Calculated properties

With r2SCAN, we obtain for Sc3RuPt2 in P4/mmm a CIELAB lightness L* of 74, an a* value of 9, a CIELAB b* of 9 and a C* (CIELAB color) of 13.